r2SCAN predicts that Hf3Ga4 [Cmcm] has a shortest Ga–Ga bond length of 2.44 Å and a minimum Hf–Ga interatomic distance of 2.68 Å.